DFT (r2SCAN) gives AuInS2 [No. 166] (ε_[0001] = +2%, uniaxial) a lattice parameter along the a axis of 3.850 angstrom, a c of 22.34 angstrom, a density of 6.529 g/cc, an average distance from each atom to its closest neighbor of 2.390 angstrom, a shortest center-to-vertex distance in the In coordination polyhedron of 2.636 angstrom and a longest center-to-vertex distance in the In coordination polyhedron of 2.636 angstrom. hybrid DFT (HSE06) predicts that Cs4FeSbCl12 [No. 123] has a largest unsigned sphere-projected magnetic moment among iron sites of 4.13 μ_B. DFT (r2SCAN) gives the (110) surface of Zr3CdN [Pm-3m] a work function φ of 3.49 eV. r2SCAN+U predicts that Mn3O2F6 [P-1] has a minimum manganese–fluorine bond distance d_min of 1.82 angstrom and a minimum manganese–oxygen bond distance d_min of 1.85 angstrom.